Simulation summary

AuIrS2 (space group R-3m) by r²SCAN → average Au vibrational frequency ωav 78 cm⁻¹, average Ir vibrational frequency ωav 164 cm⁻¹, average S vibrational frequency ωav 359 cm⁻¹
Ag2Ga2TeSe3 (space group C2) by r²SCAN+rVV10 → average Ag vibrational frequency ωav 75 cm⁻¹, average Ga vibrational frequency ωav 171 cm⁻¹, average Te vibrational frequency ωav 117 cm⁻¹, average Se vibrational frequency ωav 153 cm⁻¹
KNaLaTaO5 (space group P4/nmm) by r²SCAN → average K vibrational frequency ωav 101 cm⁻¹, average Na vibrational frequency ωav 225 cm⁻¹, average La vibrational frequency ωav 139 cm⁻¹, average Ta vibrational frequency ωav 189 cm⁻¹, average O vibrational frequency ωav 409 cm⁻¹
LaCu2Si2 (space group I4/mmm) by r²SCAN → average La vibrational frequency ωav 124 cm⁻¹, average Cu vibrational frequency ωav 139 cm⁻¹, average Si vibrational frequency ωav 284 cm⁻¹
CoSb2O4 (space group P42/m) by r²SCAN+U → average Co vibrational frequency ωav 209 cm⁻¹, average Sb vibrational frequency ωav 162 cm⁻¹, average O vibrational frequency ωav 414 cm⁻¹
ordered Ba0.25Sr0.75S (space group P4/mmm) by r²SCAN+rVV10 → average Ba vibrational frequency ωav 102 cm⁻¹, average Sr vibrational frequency ωav 115 cm⁻¹, average S vibrational frequency ωav 194 cm⁻¹
SrZrO3 (space group Pnma) by r²SCAN → average Sr vibrational frequency ωav 129 cm⁻¹, average Zr vibrational frequency ωav 232 cm⁻¹, average O vibrational frequency ωav 380 cm⁻¹
Ba2ScAlS5 (space group Cmc2_1) by r²SCAN+rVV10 → average Ba vibrational frequency ωav 93 cm⁻¹, average Sc vibrational frequency ωav 209 cm⁻¹, average Al vibrational frequency ωav 317 cm⁻¹, average S vibrational frequency ωav 227 cm⁻¹
Ba2ZnSbP (space group P2_1/m) by r²SCAN+rVV10 → average Ba vibrational frequency ωav 80 cm⁻¹, average Zn vibrational frequency ωav 136 cm⁻¹, average Sb vibrational frequency ωav 91 cm⁻¹, average P vibrational frequency ωav 229 cm⁻¹
GeS2 (space group P42/nmc) by r²SCAN+rVV10 → average Ge vibrational frequency ωav 207 cm⁻¹, average S vibrational frequency ωav 258 cm⁻¹
Na2UBr6 (space group P-3m1) by r²SCAN+U → average Na vibrational frequency ωav 135 cm⁻¹, average U vibrational frequency ωav 100 cm⁻¹, average Br vibrational frequency ωav 89 cm⁻¹
CsKYb2P2 (space group P4mm) by r²SCAN+rVV10 → mean phonon frequency 118 cm⁻¹, Debye temperature from the mean phonon frequency 226 K, maximum phonon gap width Δω_max 70 cm⁻¹, zero-point vibrational energy (ZPVE) 21.9 meV/atom, specific heat at constant volume at 298 K 0.249 J/g·K